Computed values

- Ti2PdPt (space group Cmmm): r2SCAN width of the magnon spectrum 601 meV
- InAgY6 (space group I4/mmm): r2SCAN width of the magnon spectrum 544 meV, spin-wave velocity v_sw (maximum) 75 km/s